## GeBiSbTe4 in No. 160
rVV10 results
volume of the unit cell (hexagonal axes, 21 atoms): 701.7 Å³
volume per atom: 33.41 Å³

## Sn2GeSe3 in P-3m1
PET-MAD-S 1.6 (machine-learned potential) results
volume of the unit cell (Z = 1): 154.2 Å³

## Cu2Sb2Te5 in No. 164
PBE+D3(BJ) results
volume of the unit cell (Z = 1): 229.5 Å³
volume per atom: 25.49 Å³

## Co3InC in No. 221
DFT (r2SCAN) results
volume of the unit cell (5 atoms): 56.00 Å³

## CoHf3S6 in R-3
DFT (r2SCAN) results
volume of the unit cell (hexagonal axes): 582.0 Å³
number of atoms in the cell: 30

## LaTcSi in No. 129
DFT (r2SCAN) results
volume of the unit cell (6 atoms): 131.7 Å³

## AgYF4 in No. 123
LAK results
volume of the unit cell (6 atoms): 86.79 Å³

## Na2HPS4 in No. 8
DFT (r2SCAN) results
volume of the unit cell: 365.2 Å³
number of formula units Z: 2

## Nd6O7Se2 in No. 10
DFT (r2SCAN) results
volume of the unit cell: 565.2 Å³
number of atoms in the cell: 30
volume per atom: 18.84 Å³

## K3Lu3Se4S2 in No. 12
PET-MAD-S 1.6 (machine-learned potential) results
volume of the unit cell: 649.6 Å³
number of formula units Z: 2

## K4HgBr6 in No. 128
r²SCAN+rVV10 results
volume of the unit cell: 680.9 Å³
number of atoms in the cell: 22
volume per atom: 30.95 Å³

## FeOsF8 in No. 12
r²SCAN+U results
volume of the unit cell: 262.4 Å³
number of formula units Z: 2
volume per atom: 13.12 Å³

## Ti2Ta3Ge3 in No. 193
DFT (r2SCAN) results
volume of the unit cell (16 atoms): 257.0 Å³
volume per atom: 16.06 Å³

## Sc5Si3 in No. 193
vdW-DF-cx results
volume of the unit cell: 306.9 Å³
number of atoms in the cell: 16
volume per atom: 19.18 Å³

## Ni5Sn3 in No. 65
hybrid DFT (HSE06) results
volume of the unit cell: 224.0 Å³
number of atoms in the cell: 16

## Cu2Mo2O7 in P-1
DFT (PBEsol) results
volume of the unit cell (22 atoms): 266.6 Å³